Task: estimate the DFT (r2SCAN) result for rhombohedral Ba<sub>2</sub>NCl in R-3m.
Answer: mass per unit volume 4.84 g/cm3, energy relative to competing phases -51 meV per atom and atomization energy per atom 4.13 eV atom⁻¹